| Formula | Symmetry | System | Theory | Remark | Result |
|---|---|---|---|---|---|
| InAlSb2 | I-42d, #122 | Al_In defect, at the chemical potential limit most favorable to the defect | r²SCAN+rVV10 with HSE06 band edges | - | ΔEf(q = 0) with the Fermi energy at the VBM 0.06 eV |
| double perovskite NaCa2IO6 | - | Dy_Ca defect, at the chemical potentials of the host's decomposition phases | r²SCAN with HSE06 band edges | - | ΔEf(q = +1) with the Fermi energy at the VBM -1.77 eV |
| Ca2V2O7 | C2/m | V on Ca's site, in the growth that favours it most | r²SCAN with HSE06 band edges | - | ΔEf(q = +2) with the Fermi energy at the VBM -4.69 eV; ΔEf(q = +1) with the Fermi energy at the VBM -2.38 eV; ΔEf(q = 0) with the Fermi energy at the VBM 1.03 eV; ΔEf(q = -3) with the Fermi energy at the VBM 15.74 eV |
| Mg3ZnO4 | P-43m, #215 | V_Mg defect, at the chemical potential limit most favorable to the defect | r²SCAN with HSE06 band edges | - | ΔEf(q = +4) with the Fermi energy at the VBM 4.53 eV; ΔEf(q = -1) with the Fermi energy at the VBM 5.82 eV; ΔEf(q = -2) with the Fermi energy at the VBM 8.91 eV |
| diamond-cubic Ge | Fd-3m | interstitial O, in the growth that favours it most | r²SCAN with HSE06 band edges | further charges may be stable | ΔEf(q = 0) with the Fermi energy at the VBM 1.24 eV |
| Cu2ZnSiTe2S2 | C2, #5 | N_Te defect, at the chemical potential limit most favorable to the defect | r²SCAN with HSE06 band edges | - | ΔEf(q = 0) with the Fermi energy at the VBM 3.54 eV; ΔEf(q = -1) with the Fermi energy at the VBM 3.62 eV |
| Ba2CaAl2As4 | C2/m, #12 | Al_Ca defect, at the chemical potential limit most favorable to the defect | r²SCAN+rVV10 with HSE06 band edges | - | ΔEf(q = +1) with the Fermi energy at the VBM 0.42 eV; ΔEf(q = 0) with the Fermi energy at the VBM 1.24 eV |
| Cu2MgO4 | I41/a | Mg vacancy, in equilibrium with the phases into which the crystal would decompose | r²SCAN with HSE06 band edges | further charges may be stable | ΔEf(q = +2) with the Fermi energy at the VBM 2.50 eV; ΔEf(q = 0) with the Fermi energy at the VBM 4.24 eV; ΔEf(q = -2) with the Fermi energy at the VBM 6.63 eV |
| Al7BN8 | Cm, #8 | Al_B defect, at the chemical potential limit most favorable to the defect | r²SCAN with HSE06 band edges | further charges may be stable; Its formation energy is below zero at every Fermi level, so either the crystal takes up this defect in bulk, or a competing phase that would limit it isn't listed | ΔEf(q = 0) with the Fermi energy at the VBM -2.35 eV |
| 2H-YCuO2 | - | V_Cu defect, at the chemical potential limit most favorable to the defect | r²SCAN with HSE06 band edges | further charges may be stable | ΔEf(q = 0) with the Fermi energy at the VBM 1.90 eV; ΔEf(q = -1) with the Fermi energy at the VBM 2.48 eV |
| half-Heusler ScNiBi | F-43m | Sb on Bi's site, in the growth that favours it most | r²SCAN with HSE06 band edges | - | ΔEf(q = 0) with the Fermi energy at the VBM -0.03 eV |
| tin(II) oxysulfate | P-421c, #114 | Li_Sn defect, Wyckoff site 8e at 0.02, 0.29, 0.76, growth conditions giving the lowest defect formation energy | r²SCAN with HSE06 band edges | - | ΔEf(q = +1) with the Fermi energy at the VBM -0.71 eV; ΔEf(q = -1) with the Fermi energy at the VBM 1.64 eV |
| Ba2GeTe2Se2 | P21/m, #11 | F_Se defect, at the chemical potential limit most favorable to the defect | r²SCAN+rVV10 with HSE06 band edges | further charges may be stable | ΔEf(q = +1) with the Fermi energy at the VBM 0.61 eV; ΔEf(q = -1) with the Fermi energy at the VBM 2.47 eV |
| C12H12CaN2O8 | P21/c, #14 | V_C defect, Wyckoff 4e, x = 0.28, y = 0.58, z = 0.06, equilibrated with the competing phases the compound would decompose into | r²SCAN+rVV10 with HSE06 band edges | - | ΔEf(q = +1) with the Fermi energy at the VBM 1.83 eV; ΔEf(q = 0) with the Fermi energy at the VBM 2.23 eV; ΔEf(q = -1) with the Fermi energy at the VBM 4.73 eV; ΔEf(q = -2) with the Fermi energy at the VBM 9.34 eV |
| Li2Mg2(SO4)3 | Pbcn, #60 | Zn_Li defect, at the chemical potential limit most favorable to the defect | r²SCAN with HSE06 band edges | further charges may be stable | ΔEf(q = +1) with the Fermi energy at the VBM -2.32 eV; ΔEf(q = 0) with the Fermi energy at the VBM 2.94 eV; ΔEf(q = -1) with the Fermi energy at the VBM 8.14 eV |
| Cd5SeS4 | R3m, #160 | V_S defect, 3a site at x = 0, y = 0, z = 0.25, growth conditions giving the lowest defect formation energy | r²SCAN+rVV10 with HSE06 band edges | further charges may be stable | ΔEf(q = +2) with the Fermi energy at the VBM -0.32 eV; ΔEf(q = 0) with the Fermi energy at the VBM 1.28 eV |
| AgAuTeSe3 | P21/m, #11 | P_Se defect, Wyckoff site 2e at 0.4, 0.25, 0.35, growth conditions giving the lowest defect formation energy | r²SCAN+rVV10 with HSE06 band edges | - | ΔEf(q = 0) with the Fermi energy at the VBM 1.29 eV; ΔEf(q = -1) with the Fermi energy at the VBM 1.31 eV |
| Sc2SeS2 | Immm, #71 | V_S defect, at the chemical potential limit most favorable to the defect | r²SCAN with HSE06 band edges | further charges may be stable | ΔEf(q = +2) with the Fermi energy at the VBM -1.12 eV; ΔEf(q = +1) with the Fermi energy at the VBM 0.43 eV; ΔEf(q = 0) with the Fermi energy at the VBM 2.35 eV |
| černýite (copper cadmium tin sulfide) | - | Sb_Sn defect, at the chemical potential limit most favorable to the defect | r²SCAN with HSE06 band edges | - | ΔEf(q = +1) with the Fermi energy at the VBM 0.29 eV; ΔEf(q = 0) with the Fermi energy at the VBM 1.00 eV; ΔEf(q = -1) with the Fermi energy at the VBM 2.18 eV |
| AgCuCdSiTe4 | I-4, #82 | N_Te defect, at the chemical potential limit most favorable to the defect | r²SCAN+rVV10 with HSE06 band edges | - | ΔEf(q = 0) with the Fermi energy at the VBM 3.85 eV; ΔEf(q = -1) with the Fermi energy at the VBM 3.89 eV |
| Zn2GeSiN4 | I-4, #82 | Si_Ge defect, at the chemical potentials of the host's decomposition phases | r²SCAN with HSE06 band edges | - | ΔEf(q = +2) with the Fermi energy at the VBM 0.79 eV; ΔEf(q = 0) with the Fermi energy at the VBM -0.04 eV |
| antifluorite dimagnesium carbide | - | B_C defect, at the chemical potential limit most favorable to the defect | r²SCAN with HSE06 band edges | - | ΔEf(q = +2) with the Fermi energy at the VBM 1.42 eV; ΔEf(q = +1) with the Fermi energy at the VBM 1.45 eV; ΔEf(q = 0) with the Fermi energy at the VBM 1.82 eV; ΔEf(q = -1) with the Fermi energy at the VBM 2.57 eV |
| CaIn2F8 | C2/m | interstitial In, in the growth that favours it most | r²SCAN with HSE06 band edges | further charges may be stable | ΔEf(q = +3) with the Fermi energy at the VBM -13.34 eV; ΔEf(q = +2) with the Fermi energy at the VBM -8.75 eV; ΔEf(q = +1) with the Fermi energy at the VBM -4.33 eV |
| Mg6GeO8 | Fm-3m, #225 | Cl_O defect, Wyckoff site 24e at 0.23, 0, 0, growth conditions giving the lowest defect formation energy | r²SCAN with HSE06 band edges | further charges may be stable | ΔEf(q = +1) with the Fermi energy at the VBM -1.27 eV; ΔEf(q = 0) with the Fermi energy at the VBM 3.83 eV; ΔEf(q = -1) with the Fermi energy at the VBM 8.94 eV |